At the r2SCAN level, Mg₂AlTaN₄ (space group Pmn2₁) shows a hole effective mass along the c axis of 1.4 m_e, an effective hole mass parallel to a of 1.8 m_e and a hole effective mass along the b axis of 2.4 m_e.